Computed values

Formula & Symmetry & Theory & Electron effective mass [electron masses] \\
\hline
NaTl2In3Br6 & C2/m & r²SCAN+rVV10 & 0.37 \\
PbZn3SeTe3 & Pmm2 & DFT (r2SCAN) & 0.26 \\
Mg2PbSe4 & I-42m & DFT (r2SCAN) & 0.63 \\
Cs2RbUBr8 & #10 & r²SCAN+rVV10 & 21.00 \\
Y2ScInN4 & I-4m2 & AM05 & 0.30 \\
alpha-CsCl & - & r²SCAN+rVV10 & 0.60 \\
BeAlSiPN2 & Cc & hybrid DFT (HSE06) & 0.54 \\
Tm6SeO12 & #148 & DFT (r2SCAN) & 1.00 \\